Within r2SCAN, Hf2Rh2Sn in P4/mbm is found to have a number of electrons in occupied 5p states per Sn atom of 2.8 and a band center ε_5p − E_F of occupied Sn states of -3.43 eV.